First-principles data

At the DFT code (LDA) level, AlGaIn₂As₄ on AlGaAsSb (ε = +0.25%) with cation-first stacking (remark: positive if it keeps its carrier in the second material) shows a VBO of 0.231 eV and an offset between the conduction band minima of -0.328 eV.

According to our DFT code (PBE), Ga₂In₂As₃Sb on SiGe₃ (ε = −1.2%) with cation-first stacking (remark: positive if it keeps its carrier in the second material) has a VBO of -0.0114 eV and an offset between the conduction band minima of -0.807 eV.

At the VASP (PBE) level, cation-first In₄P₃As/Ga₃InAs₄ at +0.5% strain with Se–Zn pairs (remark: positive if it keeps its carrier in the second material) shows a VBO of -0.396 eV and an offset between the conduction band minima of 0.770 eV.